Computed values

compound	symmetry	functional	shortest Ag–Zn bond length [Å]	d_NN(Zn–Zn) [Å]	shortest Mg–Zn bond length [Å]	shortest Mg–Ag bond length [Å]
Mg3Ag4Zn4	I4/mmm	r2SCAN meta-GGA	2.70	2.70	2.83	2.84